Computed values

Task: estimate the r2SCAN+rVV10 with HSE06 band edges result for Sm(Ca) in BiCa2F [P21/c] (site 4e at 0.36 0.51 0.22).
Answer: number of unpaired spins in the +1 charge state (4f electrons not counted) 0.00 and number of unpaired spins in the 0 charge state (4f electrons not counted) 1